DFT results

* CrRu3 (No. 221): PBEsol+DMFT largest lasting magnetic moment of any d shell in the paramagnetic regime 0.546 μ_B, maximum instantaneous local moment of a d shell 2.164 μ_B, mass enhancement m*/m 1.338
* As2BaNbNi (No. 119): PBEsol+DMFT largest lasting magnetic moment of any d shell in the paramagnetic regime 0.260 μ_B, maximum instantaneous local moment of a d shell 1.761 μ_B, mass enhancement m*/m 1.242
* L12 CrPt3 (Pm-3m), +1.5% biaxial strain in the (110) plane: PBEsol+DMFT largest lasting magnetic moment of any d shell in the paramagnetic regime 3.619 μ_B, maximum instantaneous local moment of a d shell 3.842 μ_B
* K2LaRuO6 (Fm-3m): PBEsol+DMFT largest lasting magnetic moment of any d shell in the paramagnetic regime 0.487 μ_B, maximum instantaneous local moment of a d shell 1.761 μ_B, mass enhancement m*/m 1.264